Simulation summary

crystal	symmetry	method	unit cell volume [Å³]	number of formula units Z
Ac4FeAl3O12	#229	r²SCAN	471.6	2
Mg4InGaP2N8	#6	GGA-PBEsol	183.6	1